DFT results

| formula | space group | case | method | result |
|---|---|---|---|---|
| Ga2La3 | #139 | under biaxial strain of +3% in the (001) plane | WC | DOS within ~0.2 eV of EF 1.215 states/eV per atom; ⟨σ∥⟩ (tension positive) 1.144 GPa |
| CuY2Ge6 | #38 | - | DFT-LDA | DOS within ~0.2 eV of EF 0.237 states/eV per atom |
| 1T-titanium(IV) telluride | - | -1% [11-20] uniaxial strain | TASK | DOS within ~0.2 eV of EF 0.361 states/eV per atom; average electron speed at the Fermi level 4.012 10⁵ m/s |
| Co5NiGa6 | - | (010) film, about 12 Å thick ({110} on the underlying cubic axes), with Ru for the outermost Co | r2SCAN meta-GGA | DOS within ~0.2 eV of EF 0.540 states/eV per atom |